ordered MgPdIn0.5Ga0.5 (Pmc21) by r²SCAN → ⟨q_Bader⟩(Mg) 1.53 e, ⟨q_Bader⟩(Pd) -1.65 e, ⟨q_Bader⟩(In) 0.32 e, ⟨q_Bader⟩(Ga) -0.09 e
YBiIn2O6 (yttrium bismuth indium oxide) (P3) by r2SCAN+rVV10 → D_calc 7.20 g cm⁻³, energy relative to competing phases 41 meV per atom, cohesive energy 5.17 eV per atom
Rb2CdF2Cl2 (I4/mmm), (100) surface, 4.6 Å film by HSE06 → surface energy γ 0.23 J/m2
HfSe3 (hafnium selenide) (P21/m), Sb replacing Se (SbSe), lattice site 2e (0.61, 0.25, 0.83), growth environment where the defect forms most readily by r2SCAN+rVV10 with HSE06 band edges → ΔEf(q = +3) with the Fermi energy at the VBM 1.71 eV, ΔEf(q = +2) with the Fermi energy at the VBM 1.69 eV, ΔEf(q = +1) with the Fermi energy at the VBM 1.82 eV, ΔEf(q = 0) with the Fermi energy at the VBM 2.15 eV, ΔEf(q = -1) with the Fermi energy at the VBM 2.90 eV
La3Pd4Ge4 (lanthanum palladium germanide) (Immm) by r²SCAN → phonon cutoff energy 28 meV
ordered Hg0.75Zn0.25S (P-43m) by r2SCAN and r2SCAN+rVV10 → static k value 19.2
intermetallic Mg2Rh3Ga (P-3m1) by r²SCAN → NN Mg–Rh separation 2.61 Å, NN Rh–Ga separation 2.62 Å
tetragonal BiOBr (P4/nmm), -4.5% biaxial strain in (001), no Poisson relaxation by PBEsol+D3(BJ) → calculated VBM–CBM gap 2.47 eV; vs measured: unstrained BiOBr (P4/nmm): band gap 2.75 eV